First-principles data

DFT (r2SCAN) run on BaSr4InAl5 (P-6m2) finished: density of states at the Fermi energy = 0.59 per eV per atom
DFT (r2SCAN) run on rock-salt MgSe, +3% (110) biaxial strain finished: V/N = 21 Å^3/atom
DFT (r2SCAN) run on Tl2TaF7 (C2/c) finished: distance to the convex hull = 10 meV per atom, energy of cohesion = 4.79 eV atom⁻¹, mass density = 7.06 g/cm³, formation energy with SOC = -2.920 eV atom⁻¹
r2SCAN+rVV10 run on K2SeI6 (P2_1/c, No. 14) finished: mass density = 4.38 g/cm³, decomposition energy (negative if stable) = 20 meV per atom, energy of cohesion = 2.22 eV atom⁻¹